{"formula": "orthorhombic NbVMo2Se8", "sg": "Pmm2, no. 25", "xc": "HSE06+D3(BJ)", "calculated bandgap [eV]": 0.00}
{"formula": "orthorhombic TmOsB2", "sg": "Pnma, no. 62", "case": "189Os nuclear gamma resonance (NGR) spectrum", "xc": "DFT-r2SCAN", "Os Mössbauer isomer shift with respect to the ¹⁸⁹Ir source [mm/s]": -0.07}
{"formula": "orthorhombic BaCoN", "sg": "Cmcm, no. 63", "xc": "DFT-r2SCAN", "maximum local magnetic moment [μ_B]": 1.42, "μ_0M_s [T]": 0.00, "magnitude of the spin polarization at the Fermi level [%]": 0.00}
{"formula": "rhombohedral Pb4SnTeS4", "sg": "R3m, no. 160", "xc": "r2SCAN+rVV10", "electric field gradient V_zz at Sn [×10²¹ V/m²]": -0.43, "quadrupole asymmetry parameter for tin": 0.00, "electric field gradient V_zz at Te [×10²¹ V/m²]": 11.5, "quadrupole asymmetry parameter for tellurium": 0.00}
{"formula": "orthorhombic WMoO6", "sg": "Amm2, no. 38", "xc": "DFT-r2SCAN", "bulk modulus divided by modulus of rigidity": 2.18, "v_l [km s⁻¹]": 6.15, "transverse speed of sound [km s⁻¹]": 3.28, "mean sound speed [km s⁻¹]": 3.67, "Debye temperature [K]": 452, "minimum lattice thermal conductivity κ_min [W m⁻¹ K⁻¹]": 1.2}
{"formula": "trigonal SrCaNI", "sg": "P-3m1, no. 164", "xc": "DFT-r2SCAN", "heat of formation [eV per atom]": -1.39}
{"formula": "cubic TiIr", "sg": "Pm-3m, no. 221", "case": "at 8 GPa", "xc": "DFT-HSE06", "average DOS within approximately ±0.2 eV of the Fermi level [states/eV per atom]": 0.776}
{"formula": "SiTeS", "sg": "P-1", "case": "temperature: 600, bands: hse06, carriers: electrons, doping: 19", "xc": "phonons at Γ and the response to a field (r2SCAN+rVV10)", "relative permittivity ε_r (static, AMSET input)": 6.9, "effective POP energy [meV]": 54}
{"formula": "B1 SrO", "xc": "PBE0", "heat of formation [eV per atom]": -2.79, "expt.": "formation enthalpy -590.4 kJ/mol (298 K)"}
{"formula": "monoclinic Cd2Si2AsP3", "sg": "C2, no. 5", "xc": "HSE06 + SOC", "thermopower S (undoped, best-conducting direction, 900 K) [μV K⁻¹]": -343, "undoped Seebeck coefficient along the second-best conducting direction at 900 K [μV K⁻¹]": -434, "intrinsic thermopower along the third most conductive direction at 900 K [μV K⁻¹]": -236}
{"formula": "cubic PdAu3N", "sg": "Pm-3m, no. 221", "xc": "DFT-PBEsol", "lowest zone-center optical phonon frequency (negative if imaginary) [cm-1]": 58.43, "electron-phonon coupling constant λ": 0.316, "300 K electron mean free path [nm]": 9.412}
{"formula": "tetragonal Ga2MoO6", "sg": "P42/mnm, no. 136", "xc": "r2SCAN+rVV10", "ρ [g/cm^3]": 5.97, "energy above the convex hull of competing phases [meV per atom]": 53, "E_coh per atom [eV per atom]": 5.31}